We ran DFT-PBEsol on FeNi3 (I4/mmm) and found that its plasma frequency of the majority-spin carriers is 5.1 eV, its N(EF) for majority spin is 0.16 per eV per atom, its λ (majority spin) is 0.059, its transport e-ph coupling strength of majority-spin electrons is 0.057, its plasma frequency of the minority-spin carriers is 2.5 eV and its minority-spin density of states at the Fermi level is 1.15 per eV per atom.

We ran DFT (r2SCAN) on LaNi2Ga5 (Immm) and found that its ħω_p,a is 5.4 eV, its ħω_p,b is 4.3 eV and its plasma energy along the c axis is 5.2 eV.

When InNbS2 (P-6m2) is calculated with DFT (r2SCAN), the plasma energy ħω_p is 3.1 eV, the root-mean-square Fermi velocity is 0.43 ×10⁶ m/s, the electronic density of states N(EF) for both spin directions is 0.43 per eV per atom, the dimensionless electron–phonon coupling (EPC) strength λ is 0.70, the transport electron-phonon coupling constant is 0.83 and the phonon energy at 50% of the integrated transport EPC strength λtr is 7.7 meV.

We ran DFT (r2SCAN) on CaGe (Cmcm) and found that its ħω_p,a is 3.0 eV, its ħω_p,b is 2.1 eV and its plasma energy along the c axis is 3.6 eV.

We ran DFT-PBEsol on Fe2CoAl (Immm) and found that its plasma frequency of the majority-spin carriers is 4.1 eV, its N(EF) for majority spin is 0.33 per eV per atom, its λ (majority spin) is 0.21, its transport e-ph coupling strength of majority-spin electrons is 0.22, its plasma frequency of the minority-spin carriers is 2.4 eV and its minority-spin density of states at the Fermi level is 0.31 per eV per atom.

When LaAg2 (Imma) is calculated with DFT (r2SCAN), the ħω_p,a is 4.3 eV, the ħω_p,b is 3.5 eV and the plasma energy along the c axis is 3.9 eV.

When D03 Ta3W is calculated with DFT (r2SCAN), the plasma energy ħω_p is 8.4 eV, the root-mean-square Fermi velocity is 0.69 ×10⁶ m/s, the ω_log is 14 meV, the ħω̄_2 is 16 meV, the electron-phonon coupling constant λ times mean square phonon energy is 160 meV² and the energy below which phonons contribute 50% of the EPC constant λ is 15 meV.

When Zr3Cu4Si4 (Immm) is calculated with DFT (r2SCAN), the plasma energy ħω_p is 3.5 eV, the root-mean-square Fermi velocity is 0.40 ×10⁶ m/s, the electronic density of states N(EF) for both spin directions is 0.44 per eV per atom, the dimensionless electron–phonon coupling (EPC) strength λ is 0.46, the transport electron-phonon coupling constant is 0.50 and the phonon energy at 50% of the integrated transport EPC strength λtr is 17 meV.

When CaZrNi2As2 (P63/mmc) is calculated with DFT (r2SCAN), the plasma energy ħω_p is 3.4 eV, the root-mean-square Fermi velocity is 0.45 ×10⁶ m/s, the electronic density of states N(EF) for both spin directions is 0.37 per eV per atom, the dimensionless electron–phonon coupling (EPC) strength λ is 0.40, the transport electron-phonon coupling constant is 0.38 and the phonon energy at 50% of the integrated transport EPC strength λtr is 12 meV.

When SrPtGe3 (I4mm) is calculated with PBEsol + SOC, the ħω_p,a is 4.7 eV and the plasma energy along the c axis is 4.0 eV.

We ran DFT (r2SCAN) on ErMgSn (I4/mmm) and found that its ħω_p,a is 3.6 eV and its plasma energy along the c axis is 2.2 eV.

We ran DFT (r2SCAN) on ErCuSb2 (P4/nmm) and found that its plasma energy ħω_p is 5.2 eV, its root-mean-square Fermi velocity is 0.87 ×10⁶ m/s, its electronic density of states N(EF) for both spin directions is 0.30 per eV per atom, its dimensionless electron–phonon coupling (EPC) strength λ is 0.42, its transport electron-phonon coupling constant is 0.47 and its phonon energy at 50% of the integrated transport EPC strength λtr is 12 meV.